Calculated properties

| Crystal | Space group | Functional | Real part ε$_1$ of the complex permittivity for 633 nm light | ε$_2$ at 633 nm |
|---|---|---|---|---|
| Ti3Pt4 | R-3 | r2SCAN | 4.0 | 23 |
| GdCu$_2$Ge$_2$ | I4/mmm | r2SCAN | 0.61 | 18 |
| Y$_2$RhGeSi | C2/m | r2SCAN | 2.2 | 16 |
| Ba2InRhO6 | Fm-3m | r2SCAN | 5.1 | 4.6 |
| Sc$_5$Rh$_4$Ga | P4/mmm | r2SCAN | -4.5 | 12 |
| AgPtAuO4 | Imma | r2SCAN | 5.9 | 4.9 |
| SrZn2Al6 | P4/mmm | r2SCAN | -20 | 43 |
| La4Pt3Cu | Pm | r2SCAN | -0.54 | 14 |